{"compound": "monoclinic AgZnInTe3", "space_group": "Cm, No. 8", "method": "strained cells' stresses (r²SCAN)", "longitudinal elastic modulus (AMSET input) [GPa]": 66}
{"compound": "tetragonal CuGa3P2Se2", "space_group": "P-4m2, No. 115", "method": "strained cells' stresses (r²SCAN)", "longitudinal elastic modulus (AMSET input) [GPa]": 137}
{"compound": "orthorhombic Mg2GeS4", "space_group": "Pnma, No. 62", "method": "strained cells' stresses (r²SCAN+rVV10)", "longitudinal elastic modulus (AMSET input) [GPa]": 104}
{"compound": "triclinic HgCd3Sb3As2P3", "space_group": "P1, No. 1", "method": "strained cells' stresses (r²SCAN)", "longitudinal elastic modulus (AMSET input) [GPa]": 64}